Computed values

We ran r2SCAN+SOC on electrons as charge carriers in C₁₄H₁₈CdO₁₂S₂ [#2] and found that its thermoelectric power at 600 K and a carrier density of 1e+18 cm⁻³ is -699 μV/K, its thermoelectric power at 600 K and a carrier density of 1e+19 cm⁻³ is -500 μV/K, its thermoelectric power at 600 K and a carrier density of 1e+20 cm⁻³ is -302 μV/K and its thermoelectric power at 600 K and a carrier density of 1e+21 cm⁻³ is -102 μV/K.

We ran HSE06+SOC on electrons as charge carriers in Sb₂OSeS [#12] and found that its thermoelectric power at 600 K and a carrier density of 1e+18 cm⁻³ is -572 μV/K, its thermoelectric power at 600 K and a carrier density of 1e+19 cm⁻³ is -376 μV/K, its thermoelectric power at 600 K and a carrier density of 1e+20 cm⁻³ is -188 μV/K and its thermoelectric power at 600 K and a carrier density of 1e+21 cm⁻³ is -37 μV/K.

When electrons in Ba(N3)2 [P21/m] is calculated with HSE06+SOC, the thermoelectric power at 600 K and a carrier density of 1e+18 cm⁻³ is -625 μV/K, the thermoelectric power at 600 K and a carrier density of 1e+19 cm⁻³ is -427 μV/K, the thermoelectric power at 600 K and a carrier density of 1e+20 cm⁻³ is -232 μV/K and the thermoelectric power at 600 K and a carrier density of 1e+21 cm⁻³ is -75 μV/K.

When electrons in Li3PrSb2 [P-3m1] is calculated with HSE06, the thermoelectric power at 600 K and a carrier density of 1e+18 cm⁻³ is -24 μV/K, the thermoelectric power at 600 K and a carrier density of 1e+19 cm⁻³ is -96 μV/K, the thermoelectric power at 600 K and a carrier density of 1e+20 cm⁻³ is -165 μV/K and the thermoelectric power at 600 K and a carrier density of 1e+21 cm⁻³ is -69 μV/K.

When electrons as charge carriers in NaHF₂ (sodium hydrogen fluoride) [#140] is calculated with r2SCAN+SOC, the thermoelectric power at 600 K and a carrier density of 1e+18 cm⁻³ is -510 μV/K, the thermoelectric power at 600 K and a carrier density of 1e+19 cm⁻³ is -314 μV/K and the thermoelectric power at 600 K and a carrier density of 1e+20 cm⁻³ is -136 μV/K.

When electrons in BaAgScF6 [P-31c] is calculated with r2SCAN+SOC, the thermoelectric power at 600 K and a carrier density of 1e+18 cm⁻³ is -528 μV/K, the thermoelectric power at 600 K and a carrier density of 1e+19 cm⁻³ is -331 μV/K and the thermoelectric power at 600 K and a carrier density of 1e+20 cm⁻³ is -149 μV/K.

We ran r2SCAN+SOC on electrons as charge carriers in GaMg₂Li [#225] (remark: The undoped crystal's own electrons and holes change the coefficient by 10 μV/K or more up to 10²¹ per cm³ at 300 K, up to 10²¹ at 600 K and up to 10²¹ at 900 K, and the second set's often at heavier doping and lower temperature too. Those values hang on the overlap, and on giving electrons and holes the same relaxation time. r2SCAN can close a real gap. HSE06 gives these bands no gap) and found that its thermoelectric power at 600 K and a carrier density of 1e+18 cm⁻³ is -2 μV/K, its thermoelectric power at 600 K and a carrier density of 1e+19 cm⁻³ is -2 μV/K, its thermoelectric power at 600 K and a carrier density of 1e+20 cm⁻³ is -3 μV/K and its thermoelectric power at 600 K and a carrier density of 1e+21 cm⁻³ is -9 μV/K.

When p-type conduction in Au₇Rb₃ [#65] is calculated with r2SCAN+SOC (remark: The undoped crystal's own electrons and holes change the coefficient by 10 μV/K or more up to 10²¹ per cm³ at 300 K, up to 10²¹ at 600 K and up to 10²¹ at 900 K, and the second set's often at heavier doping and lower temperature too. Those values, of which some even have their sign reversed, hang on the overlap, and on giving electrons and holes the same relaxation time. r2SCAN can close a real gap. HSE06 gives these bands no gap), the thermoelectric power at 600 K and a carrier density of 1e+18 cm⁻³ is -3 μV/K, the thermoelectric power at 600 K and a carrier density of 1e+19 cm⁻³ is -3 μV/K, the thermoelectric power at 600 K and a carrier density of 1e+20 cm⁻³ is -3 μV/K and the thermoelectric power at 600 K and a carrier density of 1e+21 cm⁻³ is -1 μV/K.